SevenNet-l3i5 (machine-learned potential) run on Cr₃NNi [P-4m2] (remark: doubtful) finished: conventional cell volume = 52.99 Å³, number of atoms in the cell = 5, volume per atom = 10.60 Å³
DFT (r2SCAN) run on K3B2Nb3O12 [P-62m] finished: volume of the unit cell (20 atoms) = 263.1 Å³
PET-MAD-S 1.6 (machine-learned potential) run on Cd₅S₂Se₂Te [R3m] finished: unit cell volume (hexagonal axes) = 682.3 Å³, number of formula units Z = 3
DFT (PBE) run on ZrSi2O6 [C222] finished: volume of the conventional unit cell = 313.3 Å³, number of formula units Z = 2
DFT (r2SCAN) run on GeHg₂P₄Sn [I-4] finished: cell volume V = 382.3 Å³, number of formula units Z = 2, volume per atom = 23.90 Å³
DFT (r2SCAN) run on ZrTiO4 [C2/m] finished: cell volume (24 atoms) = 320.4 Å³
PET-OMat-S (machine-learned potential) run on Cr5Co [Cmmm] finished: volume of the conventional unit cell (Z = 2) = 137.5 Å³, volume per atom = 11.46 Å³
DFT (PBE) run on γ′-Fe₃NPd finished: conventional cell volume = 57.33 Å³, number of atoms in the cell = 5, volume per atom = 11.47 Å³
r2SCAN+rVV10 run on C₁₂H₁₈Cl₄N₂OZn [P-1] finished: conventional cell volume = 818.5 Å³, number of formula units Z = 2
r2SCAN+rVV10 run on AlCScTi₂ [P4/mmm] finished: unit-cell volume (5 atoms) = 77.60 Å³, volume per atom = 15.52 Å³
DFT (PBE) run on TiNbRu4Al2 [P4/mmm] finished: volume of the unit cell (Z = 1) = 115.6 Å³
r2SCAN+rVV10 run on Bi₂Br₂Ca₄Te₃ [P-3m1] finished: cell volume V = 373.0 Å³, number of formula units Z = 1
DFT (r2SCAN) run on NSbSi [Pca2₁] finished: unit-cell volume = 267.8 Å³, number of formula units Z = 4
DFT (r2SCAN) run on Al₂Au₄Y [Pnma] finished: volume of the conventional unit cell (28 atoms) = 525.6 Å³
hybrid DFT (HSE06) run on NiV₅ [Cmmm] finished: unit cell volume = 150.3 Å³, number of atoms in the cell = 12
DFT (PBEsol) run on Re₃Si₄ [I4/mmm] finished: volume of the unit cell = 181.6 Å³, number of formula units Z = 2